DFT results

DFT (r2SCAN) gives monoclinic NaAl(PO4)F [C2/c] an EFG tensor eigenvalue Vzz for Na of 1.57 ×10²¹ V/m², an EFG asymmetry (Na) of 0.33, a magnitude of e²qQ/h at the Na site of 3.94 MHz, a highest pure quadrupole resonance frequency of sodium of 2.01 MHz, an EFG tensor eigenvalue Vzz for Al of 1.36 ×10²¹ V/m² and an EFG asymmetry (Al) of 0.67.